| compound | space group | functional | reflectivity for light of wavelength 450 nm [%] | reflectivity for light of wavelength 550 nm [%] | reflectivity for light of wavelength 633 nm [%] | reflectivity for light of wavelength 650 nm [%] |
|---|---|---|---|---|---|---|
| Ag$_{3}$Au$_{8}$In$_{2}$ | Cmmm | r2SCAN | 64 | 76 | 79 | 78 |
| Cu2PtAl | F-43m | r2SCAN | 49 | 60 | 73 | 80 |